Calculated properties

| Formula | Symmetry | Functional | Result |
|---|---|---|---|
| GaZnNiCo | I-4m2 | r2SCAN | unit-cell volume 92.74 Å³; number of formula units Z 2 |
| ZnBa2O3 | C2/c | r2SCAN+rVV10 | unit cell volume (Z = 8) 822.7 Å³ |